Simulation summary

formula & symmetry & case & method & result \\
\hline
double perovskite Sr$_{2}$DyNbO$_{6}$ & - & neutral dysprosium vacancy defect, Dy-rich & r²SCAN & unrelaxed formation energy 15.61 eV; change of net moment without 4f moments 1 μB \\
SrIr$_{2}$In$_{2}$ & I4/mmm, No. 139 & - & BEEF-vdW & lowest optical phonon at the zone centre (negative if imaginary) 73.69 cm⁻¹ \\
CuGaOS & P2$_{1}$/c, No. 14 & copper antisite on the gallium site & HSE06 & transition level above valence band (-1/-2) 1.24 eV; transition level below conduction band (-1/-2) 0.09 eV \\
PrBr3 & P63/m & electrons & HSE06 & Seebeck coefficient at 300 K (doping 1e+18 per cm³) -504 μV/K; Seebeck coefficient at 300 K (doping 1e+19 per cm³) -308 μV/K; Seebeck coefficient at 300 K (doping 1e+20 per cm³) -134 μV/K; Seebeck coefficient at 300 K (doping 1e+21 per cm³) -67 μV/K \\